{"formula": "SrLaMn2O6", "sg": "R32", "xc": "r²SCAN", "unit cell volume (hexagonal axes) [Å³]": 342.9, "number of atoms in the cell": 30, "volume per atom [Å³]": 11.43}
{"formula": "Rh3Tl4", "sg": "R-3m", "xc": "PET-OMat-S (machine-learned potential)", "unit cell volume (hexagonal axes, Z = 3) [Å³]": 431.4, "volume per atom [Å³]": 20.54}
{"formula": "hexagonal Ti3InBi5", "sg": "P6/mmm", "xc": "r2SCAN+rVV10", "unit cell volume [Å³]": 252.1, "number of atoms in the cell": 9, "volume per atom [Å³]": 28.01}
{"formula": "trigonal SnV2O6", "sg": "P-31m", "xc": "r2SCAN+rVV10", "unit cell volume [Å³]": 92.79, "number of formula units Z": 1, "volume per atom [Å³]": 10.31}
{"formula": "ZrMoO4", "sg": "I41/amd", "xc": "r2SCAN+U+rVV10", "unit cell volume (24 atoms) [Å³]": 251.0, "volume per atom [Å³]": 10.46}
{"formula": "cubic ScZr3N4", "sg": "Pm-3m", "xc": "HISS", "unit cell volume (Z = 1) [Å³]": 93.21}
{"formula": "Ni2CuIn", "sg": "P4/mmm", "xc": "vdW-DF2", "unit cell volume (4 atoms) [Å³]": 58.80}
{"formula": "monoclinic Cu2HfSe3", "sg": "P21/m", "xc": "GGA-PBEsol", "unit cell volume [Å³]": 243.3, "number of atoms in the cell": 12}